RbCuO [R-3c] by r²SCAN+U → density 3.96 g/cm³, energy above competing phases 91 meV/atom
ZnGe [Cm] by r2SCAN meta-GGA → mean distance from the Zn site to its first shell of neighbours 2.598 Å
La8P3OSe4 [R-3m] by r²SCAN+rVV10 → resistivity times mean free path along worst axis 33.8 ×10⁻¹⁶ Ω m²
La5PdAg4 [P4/mmm] by r2SCAN meta-GGA → field gradient Vzz (Pd) -0.67 ×10²¹ V/m², field gradient's asymmetry (Pd) 0.00, quadrupole coupling size (Pd) 10.7 MHz, highest NQR line (Pd) 3.22 MHz
Fe2CrAl [P4mm] by r2SCAN meta-GGA → states at the Fermi level per eV per atom of its element (Fe 3d) 0.38, states at the Fermi level per eV per atom of its element (Cr 3d) 0.67, states at the Fermi level per eV per atom of its element (Al 3p) 0.066
Cd2AsI [I-42d] by DD-RSH-CAM → theoretical band gap 1.7 eV
Ba3NpHf2O9 [P-3m1] by r2SCAN meta-GGA → hole mass (in the ab plane) 14 m_e, hole mass (along c) 40 m_e
LaVN3 [P1] by strained cells' stresses (r²SCAN) → longitudinal modulus, as AMSET was given it 223 GPa
CoIr2S5 [P63/mmc] by r²SCAN+rVV10 (remark: the magnetic order is undecided) → net moment 0.1 μB/atom
CaNbO4 [P-1] by r2SCAN meta-GGA → strongest infrared line 535 cm-1, strongest infrared line's intensity 1124 km/mol, total infrared intensity 5167 km/mol, highest polar longitudinal frequency 871 cm-1
Ti2AlN [R-3m] by r2SCAN meta-GGA → mean Bader basin volume (Ti) 10.2 Å³, mean Bader basin volume (Al) 21.2 Å³, mean Bader basin volume (N) 11.1 Å³
Cu2AuSbS4 [I-42m] by r2SCAN meta-GGA → energy of formation -0.2 eV/atom
(NF3)(CF4) [R3m] by r²SCAN+rVV10, harmonic (remark: relaxed again to a c axis 13% shorter than its try's) → lowest optical phonon at Γ (negative if imaginary) by r2SCAN 36 cm⁻¹, highest phonon at Γ without the LO shift by r2SCAN 1237 cm⁻¹, lowest phonon among the waves that double the cell (negative if imaginary) by r2SCAN 18 cm⁻¹, most imaginary phonon (negative, or 0 if there is none) by r2SCAN 0 cm⁻¹, top of the phonon spectrum by r2SCAN 1295 cm⁻¹, mean phonon frequency by r2SCAN 460 cm⁻¹
CoSi4 [P3121], neutral Si vacancy (site 2 of 3), 30-atom cell by r2SCAN meta-GGA (remark: doubtful: the average over energy may be far from the value at the Fermi level itself, and can even change the other way) → density of states within about 0.4 eV of the Fermi level 0.240 states/eV per atom
Li2US4 [Imma] by r²SCAN shifted to the HSE06 gap with spin–orbit coupling → refractive index at long wavelengths 2.65, electronic permittivity 7.01, refractive index at 589 nm 2.98, birefringence at long wavelengths 0.440, birefringence at 589 nm 0.726, onset of direct absorption at 1 per μm 1.49 eV
Ba2NdNbO6 [Fm-3m], n-type carriers by r²SCAN with spin–orbit coupling → highest power factor over relaxation time (300 K) 37 ×10¹⁰ W/(m K² s), highest power factor over relaxation time (600 K) 72 ×10¹⁰ W/(m K² s), highest power factor over relaxation time (900 K) 100 ×10¹⁰ W/(m K² s)